Simulation summary

Compound, Space group, Method, Result
Ba₂PdZn₃Sn₄ intermetallic, P-4m2, r2SCAN, worst-axis ρ_0λ 47.4 ×10⁻¹⁶ Ω m²
Nb₅Pd intermetallic, P4/mmm, WC, spectral reflectance at 589 nm 65.05 %; n(589 nm) 2.898; k (589 nm) 4.239; n(193 nm) 0.814; k (193 nm) 2.647